Computed values

crystal & space group & method & result \\
\hline
STO & P6$_3$/mmc & r2SCAN+U+rVV10 & cell volume V 368.1 Å³; number of formula units Z 6 \\
Ag2 Mg1 Y1 & Fm$\bar{3}$m & SCAN+rVV10 & conventional cell volume 328.2 Å³; number of formula units Z 4 \\
C1 Ru3 Zr1 & Pm$\bar{3}$m & PET-OMAD-S (machine-learned potential) & cell volume V 66.27 Å³; number of formula units Z 1; volume per atom 13.25 Å³ \\
sodium hydrogen sulfide & I4mm & PBEsol & cell volume V (6 atoms) 112.2 Å³ \\
N2 P1 Sn1 Zr4 & P$\bar{6}$m2 & HISS & conventional cell volume (Z = 1) 128.0 Å³; volume per atom 16.00 Å³ \\
HfWN2 & P-6m2 & LDA & unit cell volume 42.26 Å³; number of formula units Z 1; volume per atom 10.56 Å³ \\
Ba1 Cu1 La1 Se3 & Cmcm & PBEsol & volume of the unit cell 642.8 Å³; number of atoms in the cell 24; volume per atom 26.78 Å³ \\
Al1 Ga1 In2 N2 Sb2 & Pm & PET-OMat-S (machine-learned potential) & unit-cell volume 182.0 Å³; number of formula units Z 1; volume per atom 22.74 Å³ \\
SrCd2Pt & Cmcm & HSE06 & volume of the conventional unit cell (16 atoms) 392.2 Å³ \\
Mn1 Ni2 & I4$_1$/amd & r2SCAN & unit cell volume (24 atoms) 276.2 Å³ \\
Ge1 H1 Ti2 & I4/mcm & r2SCAN & cell volume V (Z = 4) 200.0 Å³ \\
Au1 Mg11 Y1 & C2/m & r2SCAN & cell volume V 581.1 Å³; number of formula units Z 2 \\
C$_9$H$_{11}$BO$_4$ & P$\bar{1}$ & r2SCAN+rVV10 & unit cell volume (Z = 2) 424.5 Å³ \\
RbKEu2As2 & P4mm & r2SCAN+rVV10 & volume of the conventional unit cell 216.2 Å³; number of formula units Z 1 \\
α-tungsten monoboride & I4$_1$/amd & optB86b-vdW & unit cell volume (Z = 8) 166.4 Å³; volume per atom 10.40 Å³ \\
Ba1 F6 K1 Li1 Zn1 & F$\bar{4}$3m & r2SCAN & unit cell volume 520.8 Å³; number of atoms in the cell 40 \\